Mg2Ir5InSi2 (No. 127) by r2SCAN => volume of the unit cell 309.2 Å³, number of atoms in the cell 20
MnBO3 (C2/c) by PBE+U => volume of the unit cell 191.0 Å³, number of atoms in the cell 20
spinel zinc gallate (No. 227) by r2SCAN => volume of the unit cell (56 atoms) 577.9 Å³
CaF2 (P42/mnm) by LDA => volume of the unit cell 91.42 Å³, number of atoms in the cell 6, volume per atom 15.24 Å³
AuTeBr8 (No. 2) by r2SCAN+D4 => volume of the unit cell 671.4 Å³, number of formula units Z 2
Hf2Nb (No. 164) by PBE => volume of the unit cell (6 atoms) 127.6 Å³
MgRu2Te5 (Pmn21) by r2SCAN+rVV10 => volume of the unit cell 1881 Å³, number of formula units Z 10, volume per atom 23.51 Å³
LiAu5 (P6/mmm) by r2SCAN => volume of the unit cell (Z = 1) 120.7 Å³
LaFe2Ge2 (No. 139) by PBEsol => volume of the unit cell (Z = 2) 166.7 Å³
Li3YSb2 (No. 164) by PET-OMat-S (machine-learned potential) => volume of the unit cell (6 atoms) 128.0 Å³
CaIn4Sn4 (No. 139) by r2SCAN => volume of the unit cell 488.7 Å³, number of atoms in the cell 18
barium cuprate (No. 5) by HSE06+D3 => volume of the unit cell 420.2 Å³, number of formula units Z 6, volume per atom 17.51 Å³
Co3PdSi4 (No. 146) by PET-OMat-S (machine-learned potential) => volume of the unit cell (hexagonal axes) 280.5 Å³, number of atoms in the cell 24
Zr2ZnIn (No. 47) by HSE06 => volume of the unit cell 80.90 Å³, number of formula units Z 1
NaMnRuBr6 (P312) by r2SCAN+U+rVV10 => volume of the unit cell 228.8 Å³, number of atoms in the cell 9
Na3AgBr3I (Pm-3m) by SG4 => volume of the unit cell 213.4 Å³, number of atoms in the cell 8